Calculated properties

La2Pd6BAs [R-3m] by DFT (r2SCAN) -> energy above the hull (EAH) 48 meV per atom, E_coh 4.95 eV per atom, D(EF) 0.30 per eV per atom, bare linear specific-heat coefficient γb 7.2 mJ/(mol K²), mass per unit volume 9.01 g/cm^3